Simulation summary

| Formula | Space group | Case | Functional | Remark | Result | observed |
|---|---|---|---|---|---|---|
| amorphous Al2O3 | - | Ga on Al's site, mean over sites | HSE | this method failed its lab check; a learned potential made the glass; often metastable | (0/-1) charge transition level above the VBM 5.59 eV; (0/-1) charge transition level below the CBM -0.13 eV | - |
| Ta4BTe8 | Pbam | - | r2SCAN+rVV10 | - | ΔEf -0.5 eV per atom | - |
| Cs2KCu2Cl6 | C2/m | - | r²SCAN | - | mean-field ordering temperature 43 K; Weiss temperature θW 43 K; total magnon bandwidth W_mag 87 meV | - |
| Zr3CTe | Cmcm | - | r²SCAN | - | ε2^inter(0.5 eV) 62; ε2^inter(0.75 eV) 54; ε2^inter(1 eV) 44; ε2^inter(1.25 eV) 32; ε2^inter(1.5 eV) 23; ε2^inter(2 eV) 17 | - |
| LiNbS2 | P-6m2 | - | r²SCAN | - | electron effective mass 0.50 m_e | - |
| V2Se9 | C2/c | Vac_V×, V-rich | r2SCAN+rVV10 | - | formation energy before relaxation 5.14 eV; ΔM_tot 1 μB | - |
| NbCoTe2 bilayer | - | - | r2SCAN+rVV10 | - | interlayer normal stiffness 54.6 GPa/nm; interlayer shear force constant per unit area 13.3 GPa/nm; vertical separation Δz from the lower layer's top atom to the upper layer's bottom atom 2.74 Å | - |
| TaNbCo2Si4 | P-4m2 | - | r²SCAN | - | ΔEf -0.2 eV per atom | - |
| SnGeTe4 | P-42c | - | GGA-PBEsol | - | ΔEf 0.0 eV per atom | - |
| Mg2CdZnSe4 | R3m | lattice parameters set to Mg2CdZnS4 values | HSE | - | calculated minimum vertical band gap 2.702 eV | - |
| AuAl31Sn16Te16 | P2 | - | HSEsol | - | ΔEf -0.2 eV per atom | - |
| ThOSe | P4/nmm | Sm_Th | HSE | 4f levels left out | (0/-1) charge transition level above the VBM 0.01 eV; (0/-1) charge transition level below the CBM 1.60 eV | - |
| Ni3Si | Pm-3m | +2% strain along the [110] axis, no transverse cell relaxation | HSE03 | - | softest optical mode frequency at q = 0 (negative if unstable) 185.0 cm-1 | - |
| NbO2 | P2/c | - | r²SCAN | - | worst-axis resistivity scaling figure of merit ρ0 × λ 81.4 ×10⁻¹⁶ Ω m² | - |
| bixbyite In2O3 | - | Ti_In-Sn_In pair | HSE | shallow levels aren't counted | energetically favoured charge state throughout the gap 2 e | - |
| VSbO4 | I41md | - | r2SCAN+U and HSE06 | - | εs 12 | - |
| Ta3MoW4 | P4/mmm | - | LDA | - | volume 16 Å^3/atom | - |
| PtBe12 | I4/mmm | - | r²SCAN | - | reflectance trough wavelength 490 nm; minimum reflectance of the dip 42 % | - |
| monoclinic HfO2 | P21/c | S on O's site next to S on O's site | r²SCAN | a level of S_O–S_O may be missing | pair binding energy (S_O•• + S_O•• → (S_O-S_O)••••, positive means attraction) 0.33 eV; pair binding energy (S_O× + S_O•• → (S_O-S_O)••, positive means attraction) 1.43 eV; pair binding energy (S_O× + S_O× → (S_O-S_O)×, positive means attraction) 0.45 eV; pair binding energy (S_O′ + S_O× → (S_O-S_O)′, positive means attraction) 0.50 eV | - |
| RbSn | I41/acd | - | r²SCAN | - | average Bader charge of Rb 0.73 e; average Bader charge of Sn -0.73 e | - |
| cinnabar-type HgSe | P3221 | (11-20) surface, ending in Se over 2 Hg, from the bulk band edges | HSE | - | surface ionization potential 6.1 eV | HgSe (F-43m): surface ionisation energy 5.8 eV (photoelectric threshold) |
| LaRuAsF | P4/nmm | 99Ru Mössbauer spectroscopy | r²SCAN | - | Ru isomer shift relative to Ru metal -0.50 mm/s; quadrupole coupling eQV_zz at the Ru site 0.14 mm/s; principal component of the electric field gradient at the ruthenium site 1.77 ×10²¹ V/m²; electric field gradient asymmetry η at the ruthenium nucleus 0.00 | - |
| Hg2Cd4SeTe5 | P3m1 | - | GGA-PBEsol | - | volume 33 Å^3/atom | - |
| MgZr3N | Pmmm | -3.6% strain along the [100] axis, no transverse cell relaxation | GGA-PBEsol | - | softest optical mode frequency at q = 0 (negative if unstable) 127.6 cm-1 | - |
| Fe2Rh3Cu | P-3m1 | - | r²SCAN | - | ΔEf -0.2 eV per atom | - |
| 4H-SiC | P63mc | C_i-Ga_Si pair | HSE | - | defect magnetic moment μ in the q = +1 state 0 μB; defect magnetic moment μ in the q = 0 state 1 μB; defect magnetic moment μ in the q = -1 state 0 μB | - |
| NaBaPuCl6 | P-31c | - | r2SCAN+U | - | Ba 5p electron count per atom (filled states) 6.0; band center ε_5p − E_VBM of occupied Ba states -12.18 eV; Pu 6d electron count per atom (filled states) 1.8; Pu 5f electron count per atom (filled states) 5.2; band center ε_5f − E_VBM of occupied Pu states -0.54 eV; Cl 3p electron count per atom (filled states) 5.6 | - |
| Cd2PdNpO6 | C2/m | - | r2SCAN+U | - | NN Np–O separation 1.90 Å; NN Pd–O separation 2.01 Å; NN Cd–O separation 2.16 Å | - |
| BaTa12S16 | Cm | - | r²SCAN | - | mean Ba Bader volume 28.6 Å3; mean Ta Bader volume 13.4 Å3; mean S Bader volume 21.6 Å3 | - |
| rutile GeO2 | P42/mnm | F on O's site next to interstitial H | HSE | - | pair binding energy (p-type limit, EF = Ev, positive means attraction) -0.29 eV; pair binding energy (EF = Ev + Eg/2, positive means attraction) -0.29 eV; pair binding energy (n-type limit, EF = Ec, positive means attraction) -0.29 eV; pair binding energy (neutral pair from neutral constituents, positive means attraction) -0.29 eV | - |
| Ag2BiZn2GaTe2O12 | I41/acd | - | r²SCAN | - | shear modulus of elasticity 45 GPa; Young's modulus (Y) 121 GPa | - |
| Cs2Th(SH)2S2 | P-1 | - | r2SCAN+rVV10 | - | band center ε_1s − E_VBM of occupied H states -4.47 eV; S 3p electron count per atom (filled states) 4.8; band center ε_3p − E_VBM of occupied S states -1.39 eV | - |